Calculated properties

CoCuGeS4 [Imma] was studied in r2SCAN shifted to the HSE06 gap, where its refractive index extrapolated to infinite wavelength equals 3.48, its electronic contribution to the dielectric constant equals 12.1, its real refractive index (589 nm) equals 4.16, its long-wavelength Δn equals 0.018, its birefringence Δn at 589 nm equals 0.117 and its E_onset (direct absorption, α = 1/μm) equals 1.12 eV. Li3CeTe3 [R-3] was studied in r2SCAN+rVV10 shifted to the HSE06 gap, where its refractive index extrapolated to infinite wavelength equals 2.21, its electronic contribution to the dielectric constant equals 4.87, its real refractive index (589 nm) equals 2.30, its long-wavelength Δn equals 0.014, its birefringence Δn at 589 nm equals 0.015 and its constringence equals 18. Within r2SCAN+U shifted to the HSE06 gap, F6Mg2Ni [P4_2/mnm] is found to have a refractive index extrapolated to infinite wavelength of 1.44, an electronic contribution to the dielectric constant of 2.06, a real refractive index (589 nm) of 1.44, a long-wavelength Δn of 0.020, a birefringence Δn at 589 nm of 0.020 and a constringence of 98. CaO8P2Pa [P-1] was studied in r2SCAN shifted to the HSE06 gap, where its refractive index extrapolated to infinite wavelength equals 1.76, its electronic contribution to the dielectric constant equals 3.11, its real refractive index (589 nm) equals 1.78, its long-wavelength Δn equals 0.032, its birefringence Δn at 589 nm equals 0.032 and its constringence equals 53. Within r2SCAN+U shifted to the HSE06 gap, BaCuF7Ni [C2] is found to have a refractive index extrapolated to infinite wavelength of 1.79, an electronic contribution to the dielectric constant of 3.20, a real refractive index (589 nm) of 2.00, a long-wavelength Δn of 0.088, a birefringence Δn at 589 nm of 0.493 and an E_onset (direct absorption, α = 1/μm) of 1.95 eV. Cu5FeO8 [F-43m] was studied in r2SCAN+U shifted to the HSE06 gap, where its refractive index extrapolated to infinite wavelength equals 3.87, its electronic contribution to the dielectric constant equals 15.0, its real refractive index (589 nm) equals 1.92, its E_onset (direct absorption, α = 1/μm) equals 0.93 eV, its computed absorption edge offset above Eg equals 0.26 eV and its E_onset (direct absorption, α = 10/μm) equals 1.07 eV. Within r2SCAN+rVV10 shifted to the HSE06 gap, Br6InKPb [P-31c] is found to have a refractive index extrapolated to infinite wavelength of 1.92, an electronic contribution to the dielectric constant of 3.68, a real refractive index (589 nm) of 1.98, a long-wavelength Δn of 0.047, a birefringence Δn at 589 nm of 0.053 and a constringence of 20. BrCl5Tl6 [C2/m] was studied in r2SCAN+rVV10 shifted to the HSE06 gap, where its refractive index extrapolated to infinite wavelength equals 2.11, its electronic contribution to the dielectric constant equals 4.47, its real refractive index (589 nm) equals 2.22, its long-wavelength Δn equals 0.004, its birefringence Δn at 589 nm equals 0.003 and its constringence equals 13. Ca3MgO4 [Cmmm] was studied in r2SCAN shifted to the HSE06 gap, where its refractive index extrapolated to infinite wavelength equals 1.81, its electronic contribution to the dielectric constant equals 3.26, its real refractive index (589 nm) equals 1.83, its long-wavelength Δn equals 0.002, its birefringence Δn at 589 nm equals 0.002 and its constringence equals 46. Within r2SCAN shifted to the HSE06 gap, CeNa2P2 [P-3m1] is found to have a refractive index extrapolated to infinite wavelength of 3.04, an electronic contribution to the dielectric constant of 9.24, a real refractive index (589 nm) of 3.67, a long-wavelength Δn of 0.534, a birefringence Δn at 589 nm of 0.621 and an E_onset (direct absorption, α = 1/μm) of 1.81 eV. Within r2SCAN+rVV10 shifted to the HSE06 gap, C6H4F3N [P2_12_12_1] is found to have a refractive index extrapolated to infinite wavelength of 1.70, an electronic contribution to the dielectric constant of 2.89, a real refractive index (589 nm) of 1.74, a long-wavelength Δn of 0.308, a birefringence Δn at 589 nm of 0.344 and a constringence of 23. Within r2SCAN shifted to the HSE06 gap, ordered PbHf0.5Ti0.5O3 [I4mm] is found to have a refractive index extrapolated to infinite wavelength of 2.38, an electronic contribution to the dielectric constant of 5.67, a real refractive index (589 nm) of 2.47, a long-wavelength Δn of 0.008, a birefringence Δn at 589 nm of 0.011 and a constringence of 21. MgSe2 [Pnnm] was studied in r2SCAN shifted to the HSE06 gap, where its refractive index extrapolated to infinite wavelength equals 2.49, its electronic contribution to the dielectric constant equals 6.21, its real refractive index (589 nm) equals 2.72, its long-wavelength Δn equals 0.477, its birefringence Δn at 589 nm equals 0.572 and its E_onset (direct absorption, α = 1/μm) equals 2.37 eV. CuHfInS4 [Imma] was studied in r2SCAN shifted to the HSE06 gap, where its refractive index extrapolated to infinite wavelength equals 2.89, its electronic contribution to the dielectric constant equals 8.33, its real refractive index (589 nm) equals 3.31, its long-wavelength Δn equals 0.132, its birefringence Δn at 589 nm equals 0.317 and its E_onset (direct absorption, α = 1/μm) equals 1.42 eV. Within r2SCAN+rVV10 shifted to the HSE06 gap, CH8N4O4S [P-1] is found to have a refractive index extrapolated to infinite wavelength of 1.60, an electronic contribution to the dielectric constant of 2.57, a real refractive index (589 nm) of 1.62, a long-wavelength Δn of 0.122, a birefringence Δn at 589 nm of 0.129 and a constringence of 63. Within r2SCAN shifted to the HSE06 gap + spin-orbit coupling, Ba2BiNa3Sb2Sr [Amm2] is found to have a refractive index extrapolated to infinite wavelength of 3.00, an electronic contribution to the dielectric constant of 8.98, a real refractive index (589 nm) of 3.91, a long-wavelength Δn of 0.020, a birefringence Δn at 589 nm of 0.651 and an E_onset (direct absorption, α = 1/μm) of 1.38 eV. BaGe(SO4)2 [R-3m] was studied in r2SCAN shifted to the HSE06 gap, where its refractive index extrapolated to infinite wavelength equals 1.82, its electronic contribution to the dielectric constant equals 3.31, its real refractive index (589 nm) equals 1.85, its long-wavelength Δn equals 0.006, its birefringence Δn at 589 nm equals 0.012 and its constringence equals 41. Within r2SCAN+rVV10 shifted to the HSE06 gap, Ca4S2Sb [Cmcm] is found to have a refractive index extrapolated to infinite wavelength of 2.82, an electronic contribution to the dielectric constant of 7.97, a real refractive index (589 nm) of 2.45, a long-wavelength Δn of 0.197, a birefringence Δn at 589 nm of 0.163 and an E_onset (direct absorption, α = 1/μm) of 1.00 eV. iodopyromorphite (IO12P3Pb5) was studied in r2SCAN shifted to the HSE06 gap + spin-orbit coupling, where its refractive index extrapolated to infinite wavelength equals 2.15, its electronic contribution to the dielectric constant equals 4.61, its real refractive index (589 nm) equals 2.24, its long-wavelength Δn equals 0.022, its birefringence Δn at 589 nm equals 0.032 and its E_onset (direct absorption, α = 1/μm) equals 3.59 eV. HoNa2PrS4 [P2/m] was studied in r2SCAN shifted to the HSE06 gap, where its refractive index extrapolated to infinite wavelength equals 2.23, its electronic contribution to the dielectric constant equals 4.98, its real refractive index (589 nm) equals 2.35, its long-wavelength Δn equals 0.126, its birefringence Δn at 589 nm equals 0.157 and its constringence equals 14. Na2InSbCl6 [R3] was studied in r2SCAN shifted to the HSE06 gap + spin-orbit coupling, where its refractive index extrapolated to infinite wavelength equals 1.97, its electronic contribution to the dielectric constant equals 3.90, its real refractive index (589 nm) equals 2.08, its long-wavelength Δn equals 0.005, its birefringence Δn at 589 nm equals 0.005 and its constringence equals 11. Within r2SCAN+U shifted to the HSE06 gap, MnO6Sc2Ti [P2_1/c] is found to have a refractive index extrapolated to infinite wavelength of 2.22, an electronic contribution to the dielectric constant of 4.91, a real refractive index (589 nm) of 2.32, a long-wavelength Δn of 0.114, a birefringence Δn at 589 nm of 0.164 and a constringence of 13. Within r2SCAN+U shifted to the HSE06 gap, BaMnNpO5 [C2/c] is found to have a refractive index extrapolated to infinite wavelength of 2.13, an electronic contribution to the dielectric constant of 4.53, a real refractive index (589 nm) of 2.27, a long-wavelength Δn of 0.146, a birefringence Δn at 589 nm of 0.184 and an E_onset (direct absorption, α = 1/μm) of 2.72 eV. AcNiO6Ru [P312] was studied in r2SCAN+U shifted to the HSE06 gap, where its refractive index extrapolated to infinite wavelength equals 2.54, its electronic contribution to the dielectric constant equals 6.43, its real refractive index (589 nm) equals 2.87, its long-wavelength Δn equals 0.155, its birefringence Δn at 589 nm equals 0.168 and its E_onset (direct absorption, α = 1/μm) equals 2.26 eV.